| Compound | Symmetry | Theory | Conventional cell volume [Å³] | Number of atoms in the cell |
|---|---|---|---|---|
| CdN₆ | C2, no. 5 | HISS+SOC | 427.2 | 28 |